DFT results

According to r²SCAN+rVV10, a SnAg2SeS2(010) slab in Imm2 has a workfunction of 5.25 eV.
According to r²SCAN, a Ru7TaTi6(07-72) slab in R-3 has a workfunction of 3.66 eV.
According to r²SCAN, an Au3Re4Ta8(001) slab in I4/mmm has a workfunction of 4.97 eV.
According to GGA-PBEsol, a Sn3CdSe4(110) slab in P4/mmm (slab thickness = 11.8 Å) (remark: doubtful) has a workfunction of 4.11 eV.
At the GGA-PBEsol level, the (10-10) surface of KPbBi in P63mc (12.1 Å film) shows a workfunction of 3.39 eV.
At the r²SCAN level, an IrFeO4(110) slab in I4_1md shows a workfunction of 6.39 eV.
At the r²SCAN level, a Ni7Zr2(010) slab in C2/m (Zr2Ni termination above 2 Ni) shows a workfunction of 3.87 eV.
At the r²SCAN level, the (100) surface of BaScCo4P4 in P4/mmm (ending in ScCo2P2 over BaCo2P2) shows a workfunction of 4.63 eV.
At the HSE level, an AlCu2Mn Heusler alloy(110) slab (slab thickness = 6.2 Å) shows a workfunction of 4.55 eV.
At the r²SCAN level, a CoNb4P(101) slab in P4/mcc (2 Nb termination above CoP) shows a workfunction of 4.09 eV.
According to r²SCAN, an AlB2-type thorium disilicide(20-21) slab has a workfunction of 3.90 eV.
At the r²SCAN level, an Al8Cr4Nd(101) slab in I4/mmm (a half-occupied layer of Al termination above Al and Cr2Al2) shows a workfunction of 4.38 eV.
At the GGA-PBEsol level, an AlZn3Zr4(110) slab in P4/mmm (slab thickness = 4.3 Å) shows a workfunction of 3.71 eV.
According to r²SCAN, an α-zinc diphosphide(101) slab in P4_32_12 (ZnP termination above P) has a workfunction of 5.19 eV.
According to GGA-PBEsol, an AlZn2Sc3(131) slab in Cmmm has a workfunction of 3.93 eV.
According to GGA-PBEsol, a SnPd2Sr(10-14) slab in R-3m has a workfunction of 2.61 eV.
According to r²SCAN, a Ga2Co3Ge(100) slab in Cmmm has a workfunction of 4.68 eV.
At the r²SCAN level, an IrNb3(110) slab in Pm-3n (a half-occupied layer of Nb termination above Nb and Ir) shows a workfunction of 3.96 eV.
According to r²SCAN, an AlAu4Mg(001) slab in C2/m (a half-occupied layer of Al termination above Au) has a workfunction of 4.37 eV.
According to r²SCAN, a Pd3Y4Si(001) slab in Pmm2 (Y termination above Pd) has a workfunction of 3.11 eV.
At the r²SCAN level, the (170) surface of ScNiAl2 in Cmcm (no spin) shows a workfunction of 3.58 eV.
At the r²SCAN level, an In3Pt2PdY3(11-21) slab in P-62m (2 Pt termination above 2 Y) shows a workfunction of 3.67 eV.
At the vdW-DF2 level, an In2Ti6N(111) slab in Fm-3m (slab thickness = 19.1 Å) shows a workfunction of 4.67 eV.
At the HSE level, a two-dimensional structure of MnSeTe (parallel-stacked bilayer, Se on top of Se) (remark: doubtful) shows a workfunction of 4.86 eV.